* CaRh2Si2 (I4/mmm), holes: HSE06 with spin–orbit coupling Seebeck coefficient at 300 K (doping 1e+18 per cm³) 1 μV/K, Seebeck coefficient at 300 K (doping 1e+19 per cm³) 1 μV/K, Seebeck coefficient at 300 K (doping 1e+20 per cm³) 1 μV/K, Seebeck coefficient at 300 K (doping 1e+21 per cm³) 0 μV/K
* orthorhombic NbInBa4O8 (No. 65), hole carriers: r²SCAN with spin–orbit coupling Seebeck coefficient at 300 K (doping 1e+18 per cm³) 643 μV/K, Seebeck coefficient at 300 K (doping 1e+19 per cm³) 447 μV/K, Seebeck coefficient at 300 K (doping 1e+20 per cm³) 268 μV/K, Seebeck coefficient at 300 K (doping 1e+21 per cm³) 143 μV/K